DFT results

Q: What does r²SCAN give for KCu2F5 (space group C2/c)?
A: The total magnetic moment is 0.00 μB per formula unit.

Q: What does GGA-PBEsol give for V4SiTe8 (space group F-43m)?
A: The total spin moment is 4.07 μB per formula unit.

Task: estimate the r2SCAN+rVV10 result for CrVI6 (space group P-31m) (remark: the magnetic order is undecided).
Answer: magnetic moment per formula unit 5.00 μB

Task: estimate the r²SCAN result for CoScTe (space group F-43m).
Answer: total magnetic moment 0.00 μB/formula unit

Q: What does r2SCAN+U give for SrNi(SeO4)2 (space group R-3) (remark: the magnetic order is undecided)?
A: The magnetic moment is 2.00 μB/formula unit.

Task: estimate the MS2 result for NbVS4 (space group P-6m2) (remark: another spin order may be lower).
Answer: total spin moment per formula unit 1.09 μB

Task: estimate the v2-sregTM result for InVF6 (space group Fm-3m).
Answer: total magnetic moment per formula unit 2.0 μB

Q: What does TASK give for ScCo4Au (space group F-43m)?
A: The magnetic moment per formula unit is 6.41 μB.

Q: What does r²SCAN give for CrPt4RhP (space group P4/mmm) (remark: another spin order may be lower)?
A: The net magnetic moment per formula unit is 2.75 μB.

Q: What does r²SCAN give for MoPt (space group P4/mmm)?
A: The magnetic moment is 0.00 μB per formula unit.

Task: estimate the r²SCAN result for AgCo4MnSe8 (space group F-43m) (remark: another spin order may be lower).
Answer: net magnetic moment 4.00 μB/formula unit

Q: What does r2SCAN+rVV10 give for BiAu2InO4 (space group C2/c)?
A: The net moment is 0.00 μB per formula unit.

Task: estimate the GGA-PBEsol result for YTiSe (space group P4/nmm) (remark: another spin order may be lower).
Answer: net moment per formula unit 0.53 μB

Task: estimate the r2SCAN+rVV10 result for Ag2ZnSb (space group Pnma).
Answer: net moment 0.00 μB/formula unit

Q: What does HSE give for TiTeI2 (space group C2/m)?
A: The total spin moment per formula unit is 0.00 μB.

Q: What does r2SCAN+rVV10 give for TaSe3 (space group P21/m)?
A: The total spin moment is 0.00 μB/formula unit.

Task: estimate the r²SCAN result for HgZn10Tl (space group I41/amd).
Answer: total spin moment 0.00 μB per formula unit

Task: estimate the WC result for MnFePt6 (space group P4/mmm).
Answer: magnetic moment 8.55 μB/formula unit

Task: estimate the HSE result for Ni3Rh3Al2 (space group Pmmm) (remark: another spin order may be lower).
Answer: net magnetic moment 3.56 μB/formula unit

Task: estimate the BEEF-vdW result for rock-salt CrN (remark: in its own antiferromagnetic order).
Answer: net magnetic moment 0.00 μB per formula unit

Q: What does r²SCAN give for LaRu2P2 (space group I4/mmm)?
A: The magnetic moment per formula unit is 0.00 μB.

Task: estimate the r2SCAN+rVV10 result for Zr2MoO6 (space group P-1).
Answer: total magnetic moment 0.00 μB per formula unit

Q: What does r2SCAN+rVV10 give for EuLu2Se4 (space group Pnma)?
A: The net magnetic moment is 0.00 μB/formula unit.

Q: What does r²SCAN give for Ba2LaRuO6 (space group C2/m)?
A: The magnetic moment is 0.00 μB/formula unit.